First-principles data

Crystal & Symmetry & Functional & Result \\
\hline
TlV2S2 & I4/mmm & PBEsol & unit-cell volume 182.5 Å³; number of atoms in the cell 10; volume per atom 18.25 Å³ \\
Nb3HfGe4 & Pmmn & PBEsol & unit-cell volume 270.1 Å³; number of atoms in the cell 16; volume per atom 16.88 Å³ \\
ordered Sn0.5Ge0.5S2 & P2_1 & HSE06 & unit-cell volume 334.5 Å³; number of atoms in the cell 12; volume per atom 27.88 Å³ \\
Nb3CrS6 & P6_322 & PBE & unit-cell volume (Z = 2) 352.8 Å³ \\
wurtzite indium arsenide & P6_3mc & PBE & unit-cell volume (4 atoms) 118.5 Å³ \\
Au5V & P2/m & SevenNet-l3i5 (machine-learned potential) & unit-cell volume (6 atoms) 105.0 Å³ \\
GaZn2SrGe & I4mm & PBEsol & unit-cell volume 195.4 Å³; number of atoms in the cell 10 \\
TiCu3CsSe4 & Ama2 & PBE & unit-cell volume (36 atoms) 938.9 Å³ \\
SnCaN2 & I-42d & PBEsol & unit-cell volume 248.8 Å³; number of atoms in the cell 16 \\
MgMn5As4 & P-4m2 & r2SCAN & unit-cell volume 212.1 Å³; number of atoms in the cell 10; volume per atom 21.21 Å³ \\
ordered Si0.75Ge0.25N & Pm & r2SCAN+D3(BJ) & unit-cell volume (8 atoms) 102.4 Å³ \\
VCrO3 & R32 & r2SCAN+U & unit-cell volume (hexagonal axes) 298.2 Å³; number of atoms in the cell 30 \\